Calculated properties

compound	space group	system	method	remark	substitution energy [eV]
fcc Co	-	substitutional Sb (Sb$_{Co}$), sublattice concentration 1/27	LDA	doubtful: it includes the strain energy of another functional's geometry	0.21
TiHf$_{2}$NbTe$_{8}$	P1	P on the Te site (P$_{Te}$) (site 8 of 8), sublattice concentration 1/16	PET-OMAD-S (machine-learned potential)	doubtful: it includes the strain energy of another functional's geometry	0.41
Mo3VS3Se5	P3m1	Fe substituting for Mo (site 1 of 3), 1 in 9	rVV10	-	2.41
Ba6IrO2	C2/m	La substituting for Ba (next to 3 O), 1 in 18	PET-OMat-S (machine-learned potential)	-	-0.95
ScFeAl$_{5}$	P4/mmm	Os on the Fe site (Os$_{Fe}$), sublattice concentration 1/4	r2SCAN	-	-1.09
AgSe2NbO7	Cmcm	Sb substituting for Se, 1 in 8	r2SCAN+D3(BJ)	doubtful	-0.86
Sc$_{5}$Al$_{3}$	C2/m	Ge on the Al site (Ge$_{Al}$) (next to 12 Sc), sublattice concentration 1/12	r2SCAN+SOC	doubtful: it includes the strain energy of another functional's geometry	-0.69
2H-barium nickelate	-	Ga at the Ni position, substitution level 1/6	r2SCAN+rVV10	doubtful: it includes the strain energy of another functional's geometry	-0.63
Nb$_{6}$VPd	I4/mmm	Cu on the Pd site (Cu$_{Pd}$), sublattice concentration 1/4	PBEsol	-	1.04
TaRhCu$_{4}$	F-43m	Pt on the Rh site (Pt$_{Rh}$), sublattice concentration 1/4	HSE06	doubtful: it includes the strain energy of another functional's geometry	-0.38
Sc$_{3}$Bi$_{2}$Se	C2/m	Mo on the Bi site (Mo$_{Bi}$) (site 2 of 3), sublattice concentration 1/12	LDA	doubtful: it includes the strain energy of another functional's geometry	3.09
Ca2RhPt3	R-3m	Au substituting for Pt, 1 in 12	SOGGA	-	0.58